Calculated properties

- double perovskite YNMO: r2SCAN+U shifted to the HSE06 gap n_∞ 2.28, electronic contribution to the dielectric constant 5.21, real refractive index (589 nm) 2.41, double refraction at long wavelengths 0.046, optical anisotropy Δn (589 nm) 0.059, Abbe number V_d 12
- HgZnTe₂ in R3m: r2SCAN+rVV10 shifted to the HSE06 gap n_∞ 3.09, electronic contribution to the dielectric constant 9.58, real refractive index (589 nm) 3.47, double refraction at long wavelengths 0.026, optical anisotropy Δn (589 nm) 0.142, energy at which direct absorption first reaches 1 per micrometre 0.90 eV
- IrSn₃S in C2/c: r2SCAN shifted to the HSE06 gap n_∞ 4.33, electronic contribution to the dielectric constant 18.8, real refractive index (589 nm) 4.63, double refraction at long wavelengths 0.489, optical anisotropy Δn (589 nm) 0.836, energy at which direct absorption first reaches 1 per micrometre 0.95 eV
- RbReO₃S in P2₁/c: r2SCAN shifted to the HSE06 gap n_∞ 1.96, electronic contribution to the dielectric constant 3.84, real refractive index (589 nm) 2.04, double refraction at long wavelengths 0.229, optical anisotropy Δn (589 nm) 0.297, Abbe number V_d 15
- Ca₃MnO₄ in C2/m: r2SCAN+U shifted to the HSE06 gap n_∞ 1.88, electronic contribution to the dielectric constant 3.53, real refractive index (589 nm) 1.91, double refraction at long wavelengths 0.006, optical anisotropy Δn (589 nm) 0.007, Abbe number V_d 39
- KGdBeF6 in P21/m: r2SCAN shifted to the HSE06 gap n_∞ 1.43, electronic contribution to the dielectric constant 2.06, real refractive index (589 nm) 1.44, double refraction at long wavelengths 0.012, optical anisotropy Δn (589 nm) 0.013, Abbe number V_d 130
- 1212-type TlBa₂YCu₂O₇: r2SCAN shifted to the HSE06 gap n_∞ 2.34, electronic contribution to the dielectric constant 5.46, real refractive index (589 nm) 2.56, double refraction at long wavelengths 0.224, optical anisotropy Δn (589 nm) 0.414, energy at which direct absorption first reaches 1 per micrometre 2.65 eV
- BaLa₂RuO₇ in P2₁/c: r2SCAN shifted to the HSE06 gap n_∞ 2.82, electronic contribution to the dielectric constant 7.95, real refractive index (589 nm) 2.81, double refraction at long wavelengths 0.580, optical anisotropy Δn (589 nm) 0.828, energy at which direct absorption first reaches 1 per micrometre 1.31 eV
- C₇H₇N₅ in P2₁/c: r2SCAN+rVV10 shifted to the HSE06 gap n_∞ 1.80, electronic contribution to the dielectric constant 3.25, real refractive index (589 nm) 1.86, double refraction at long wavelengths 0.356, optical anisotropy Δn (589 nm) 0.415, Abbe number V_d 16
- Au₃TaTe₄ in P-43m: r2SCAN+rVV10 shifted to the HSE06 gap n_∞ 3.18, electronic contribution to the dielectric constant 10.1, real refractive index (589 nm) 4.69, energy at which direct absorption first reaches 1 per micrometre 2.06 eV, computed absorption threshold measured from the band-gap energy 0.31 eV, energy at which direct absorption first reaches 10 per micrometre 2.11 eV
- CsCrOsO6 in P312: r2SCAN shifted to the HSE06 gap n_∞ 2.77, electronic contribution to the dielectric constant 7.68, real refractive index (589 nm) 2.02, double refraction at long wavelengths 0.953, optical anisotropy Δn (589 nm) 1.035, energy at which direct absorption first reaches 1 per micrometre 1.25 eV
- CaHo2S4 in Pnma: r2SCAN shifted to the HSE06 gap n_∞ 2.36, electronic contribution to the dielectric constant 5.57, real refractive index (589 nm) 2.49, double refraction at long wavelengths 0.077, optical anisotropy Δn (589 nm) 0.096, energy at which direct absorption first reaches 1 per micrometre 3.22 eV
- NaSm₃GeS₇ in P6₃: r2SCAN shifted to the HSE06 gap n_∞ 2.52, electronic contribution to the dielectric constant 6.34, real refractive index (589 nm) 2.66, double refraction at long wavelengths 0.022, optical anisotropy Δn (589 nm) 0.024, Abbe number V_d 14
- MgTi4O8 in F-43m: r2SCAN+U shifted to the HSE06 gap n_∞ 2.52, electronic contribution to the dielectric constant 6.38, real refractive index (589 nm) 1.76, energy at which direct absorption first reaches 1 per micrometre 1.40 eV, computed absorption threshold measured from the band-gap energy 0.27 eV, energy at which direct absorption first reaches 10 per micrometre 1.43 eV
- CdH₂Se₂O₈ in P2₁/c: r2SCAN shifted to the HSE06 gap n_∞ 1.67, electronic contribution to the dielectric constant 2.80, real refractive index (589 nm) 1.69, double refraction at long wavelengths 0.037, optical anisotropy Δn (589 nm) 0.038, Abbe number V_d 47
- zinc ultraphosphate in P2₁/c: r2SCAN shifted to the HSE06 gap n_∞ 1.57, electronic contribution to the dielectric constant 2.47, real refractive index (589 nm) 1.58, double refraction at long wavelengths 0.034, optical anisotropy Δn (589 nm) 0.035, Abbe number V_d 80
- CoFeTa₄O₁₂ in Cmmm: r2SCAN+U shifted to the HSE06 gap n_∞ 2.24, electronic contribution to the dielectric constant 5.02, real refractive index (589 nm) 2.33, double refraction at long wavelengths 0.082, optical anisotropy Δn (589 nm) 0.091, energy at which direct absorption first reaches 1 per micrometre 3.09 eV
- Rb₄Au₂BiP in Amm2: r2SCAN+rVV10 shifted to the HSE06 gap n_∞ 2.65, electronic contribution to the dielectric constant 7.01, real refractive index (589 nm) 3.49, double refraction at long wavelengths 0.507, optical anisotropy Δn (589 nm) 0.606, energy at which direct absorption first reaches 1 per micrometre 2.07 eV
- Cs₃InSe₃ in C2/m: r2SCAN+rVV10 shifted to the HSE06 gap n_∞ 2.02, electronic contribution to the dielectric constant 4.10, real refractive index (589 nm) 2.13, double refraction at long wavelengths 0.091, optical anisotropy Δn (589 nm) 0.116, Abbe number V_d 12
- AgPbSeF in P4/nmm: r2SCAN shifted to the HSE06 gap n_∞ 2.85, electronic contribution to the dielectric constant 8.15, real refractive index (589 nm) 3.41, double refraction at long wavelengths 0.274, optical anisotropy Δn (589 nm) 0.693, energy at which direct absorption first reaches 1 per micrometre 2.38 eV
- Ca₃GeBr₈ in R-3m: r2SCAN+rVV10 shifted to the HSE06 gap n_∞ 1.93, electronic contribution to the dielectric constant 3.74, real refractive index (589 nm) 2.00, double refraction at long wavelengths 0.054, optical anisotropy Δn (589 nm) 0.061, Abbe number V_d 21